Calculated properties

- cubic GeSi₇ (space group P4̄3m, No. 215): HSE06 lattice thermal conductivity along the a axis at 300 K from the Boltzmann transport equation with HSE06 70.88 W m-1 K-1, HSE06 phonon thermal conductivity in the b direction at 300 K from Boltzmann transport theory 70.88 W m-1 K-1, phonon thermal conductivity along c at 300 K from Boltzmann transport calculations with the HSE06 hybrid functional 70.88 W m-1 K-1, phonon mean free path at 50% cumulative lattice thermal conductivity at 300 K (BTE, HSE06) 362.6 nm, average isotopically pure lattice thermal conductivity at 300 K (BTE, HSE06) 78.97 W m-1 K-1, four-phonon scattering fraction for heat-carrying phonons at 300 K (BTE, HSE06) 5.0 %